DFT results

We ran HSE06 hybrid DFT on a sulfur-for-oxygen substitution in Ba2SrRuO6 (space group R-3, rhombohedral) (sublattice concentration 1/18) (remark: not the ground state) and found that its electronic density of states near the Fermi level (within about 0.4 eV) is 0.014 states/eV per atom, its total spin magnetic moment of the cell is 6 μB and its max. atomic spin moment m_s is 1.181 μB. When InGaSb (space group P63/mmc, hexagonal) is calculated with rVV10, the electronic density of states near the Fermi level (within about 0.4 eV) is 0.434 states/eV per atom and the highest Γ-point phonon frequency of the simulation cell is 116.1 1/cm. When Hf6PtAl2 (space group P-62m, hexagonal) is calculated with GGA-PBEsol, the electronic density of states near the Fermi level (within about 0.4 eV) is 0.843 states/eV per atom. We ran DFT-LDA on ordered TiPtS1.5Se2.5 (space group Pm, monoclinic) and found that its electronic density of states near the Fermi level (within about 0.4 eV) is 0.312 states/eV per atom.